TiWC2 (P6_3/mmc, No. 194)
functional: r2SCAN
average volume per atom: 10.2 Å³ per atom

LaHO (P4/nmm, No. 129)
functional: r2SCAN
bulk modulus K: 102 GPa

Ra2NpPuO6 (Fm-3m)
functional: r2SCAN
conduction-band effective mass: 7.00 m₀

Ca2VF8 (C2/m, No. 12)
functional: r²SCAN+U
11 component of the elastic stiffness tensor in Voigt notation: 142 GPa
12 component of the elastic stiffness tensor in Voigt notation: 24.1 GPa
13 component of the elastic stiffness tensor in Voigt notation: 62.0 GPa
22 component of the elastic stiffness tensor in Voigt notation: 146 GPa
23 component of the elastic stiffness tensor in Voigt notation: 40.1 GPa
33 component of the elastic stiffness tensor in Voigt notation: 142 GPa